DFT results

G0W0@r²SCAN predicts that orthorhombic RuNiZnO4 (Imma, no. 74) (start: r²SCAN) has a smallest same-spin direct gap from G0W0 on top of r²SCAN of 1.15 eV, a splitting between majority- and minority-spin conduction band minima in r²SCAN-based G0W0 of 1.42 eV and a valence band edge spin splitting (G0W0 on r2SCAN) of 0.46 eV.